According to r2SCAN+U, Rb2FeCl2F2 (C2/m) has an energy above the convex hull of 15 meV/atom and a density of 3.46 g/cm³.

At the r²SCAN level, Hf$_2$V$_2$O$_8$(SO$_4$) (Cc, #9) shows an energy above the convex hull of 0.0 meV/atom, an atomisation energy per atom of 6.20 eV per atom, a density of 4.01 g/cm³ and a formation energy with SOC of -2.718 eV per atom.

According to r²SCAN, CsTl$_2$AsO$_4$ (Imm2, #44) has an energy above the convex hull of 29 meV/atom, an atomisation energy per atom of 3.77 eV per atom, a density of 6.56 g/cm³ and a formation energy with SOC of -1.343 eV per atom.

According to r2SCAN+rVV10, C7H7NO4S (P21/c) has an energy above the convex hull of 403 meV/atom, an atomisation energy per atom of 4.72 eV per atom and a density of 1.72 g/cm³.

At the r²SCAN level, Na$_2$CuSiS$_4$ (I-4, #82) shows an energy above the convex hull of 42 meV/atom, an atomisation energy per atom of 3.74 eV per atom and a density of 2.69 g/cm³.

At the r²SCAN level, SbP$_2$O$_7$ (P2$_1$, #4) shows an energy above the convex hull of 69 meV/atom, an atomisation energy per atom of 4.91 eV per atom, a density of 3.48 g/cm³ and a formation energy with SOC of -1.982 eV per atom.

At the r2SCAN+U level, CuF$_2$ (Cmmm, #65) shows an energy above the convex hull of 104 meV/atom and a density of 4.78 g/cm³. Experiment gives CuF2 (P21/c) a density of 4.85 g/cm³.

At the r²SCAN level, PuMnBe$_2$H$_8$ (P-31m, #162) shows an energy above the convex hull of 23 meV/atom, an atomisation energy per atom of 2.96 eV per atom, a density of 6.12 g/cm³ and a formation energy with SOC of -0.230 eV per atom.

At the r²SCAN level, filled skutterudite CeOs$_4$P$_{12}$ shows an energy above the convex hull of 0.0 meV/atom, an atomisation energy per atom of 5.25 eV per atom, a density of 7.98 g/cm³ and a formation energy with SOC of -0.707 eV per atom.

According to r2SCAN+U, ZnMo$_2$O$_4$ (P-1, #2) has an energy above the convex hull of 123 meV/atom and a density of 5.97 g/cm³.

At the r2SCAN+rVV10 level, C$_{12}$H$_{10}$Cl$_3$N$_2$Sb (P-1, #2) shows an energy above the convex hull of 225 meV/atom, an atomisation energy per atom of 4.87 eV per atom, a density of 2.05 g/cm³ and a formation energy with SOC of -0.151 eV per atom.

According to r²SCAN, CsPaTeO6 (Imma) has an energy above the convex hull of 0.0 meV/atom, an atomisation energy per atom of 5.34 eV per atom, a density of 6.09 g/cm³ and a formation energy with SOC of -2.411 eV per atom.

According to r2SCAN+U+rVV10, KLiCrCl$_6$ (C2, #5) has an energy above the convex hull of 116 meV/atom and a density of 2.26 g/cm³.

According to r2SCAN+U, K$_2$NpSnCl$_8$ (P2/m, #10) has an energy above the convex hull of 105 meV/atom and a density of 2.94 g/cm³.

According to r2SCAN+rVV10, Y$_3$NTe$_3$ (P2$_1$/c, #14) has an energy above the convex hull of 0.0 meV/atom, an atomisation energy per atom of 5.41 eV per atom, a density of 5.60 g/cm³ and a formation energy with SOC of -1.783 eV per atom.

At the r2SCAN+rVV10 level, BiSbF$_8$ (P2$_1$/m, #11) shows an energy above the convex hull of 0.0 meV/atom, an atomisation energy per atom of 3.80 eV per atom, a density of 5.61 g/cm³ and a formation energy with SOC of -2.494 eV per atom.